DFT results

According to r²SCAN, Ce2ZrSe5 (cerium zirconium selenide) (Pnma, No. 62) has a mean electron effective mass of 1.30 m_e.

According to r²SCAN+rVV10, BaNpCl6 (R-3) has a magnetisation of 0.14 T.